First-principles data

| Formula | Symmetry | Theory | Remark | Result |
|---|---|---|---|---|
| Al2O7PbSb2 | R32, #155 | r2SCAN | - | cell volume V (hexagonal axes) 586.8 Å³; number of formula units Z 3 |
| FeVO3 | R3c | r2SCAN | - | cell volume V (hexagonal axes, 30 atoms) 298.3 Å³; volume per atom 9.944 Å³ |
| As2Cu2MnO8Zn | C2/m, #12 | r2SCAN+U | - | cell volume V 318.9 Å³; number of atoms in the cell 28 |
| AuKS2 | Cmcm, #63 | r2SCAN | - | cell volume V 504.8 Å³; number of atoms in the cell 16 |
| GaIn2Nb3Ru6 | Immm, #71 | r2SCAN+SOC | - | cell volume V 371.8 Å³; number of atoms in the cell 24 |
| AgAuIn2Ni6 | Cm, #8 | LDA | - | cell volume V 265.2 Å³; number of atoms in the cell 20 |
| N6Nb5Ti | R32, #155 | SevenNet-l3i5 (machine-learned potential) | - | cell volume V (hexagonal axes) 394.0 Å³; number of formula units Z 3; volume per atom 10.94 Å³ |
| CaGa2 | P6/mmm | PBE+D3(BJ) | - | cell volume V 63.33 Å³; number of atoms in the cell 3; volume per atom 21.11 Å³ |
| Mn6PtRh | P4/mmm, #123 | r2SCAN | - | cell volume V 113.5 Å³; number of atoms in the cell 8 |
| Au3Na2Si2 | C2/m, #12 | r2SCAN | - | cell volume V 271.2 Å³; number of formula units Z 2 |
| BiClO2Sr | Cmcm, #63 | HSE06 | - | cell volume V (20 atoms) 404.0 Å³ |
| MoN5Ta2 | Pnn2, #34 | r2SCAN | - | cell volume V 401.6 Å³; number of formula units Z 4 |
| Cs2HgSnPo4 | I-42m | r2SCAN+rVV10 | - | cell volume V 655.2 Å³; number of formula units Z 2 |
| CdMgTe2 | Pmm2, #25 | MACE-MPA-0 (machine-learned potential) | - | cell volume V 428.4 Å³; number of formula units Z 3 |
| CdEuGeS4 | Ama2, #40 | optB86b-vdW | - | cell volume V (28 atoms) 653.5 Å³; volume per atom 23.34 Å³ |
| HfSiV2 | Fm-3m, #225 | PBEsol | doubtful | cell volume V (16 atoms) 230.1 Å³ |